Computed values

When C18H12CuS12 in P-1 is calculated with r2SCAN+rVV10, the convex hull distance ΔE_hull is 199 meV/atom, the cohesive energy of the solid is 4.74 eV per atom, the density of states at the Fermi energy is 0.06 per eV per atom, the bare linear specific-heat coefficient γb is 6.5 mJ/(mol K²) and the density is 2.10 g/cc.

When CaIr2Zn3 in P6/mmm is calculated with r2SCAN, the convex hull distance ΔE_hull is 0.0 meV/atom, the cohesive energy of the solid is 3.89 eV per atom, the density of states at the Fermi energy is 0.53 per eV per atom, the bare linear specific-heat coefficient γb is 7.50 mJ/(mol K²), the density is 10.04 g/cc and the E_form (SOC) is -0.416 eV per atom.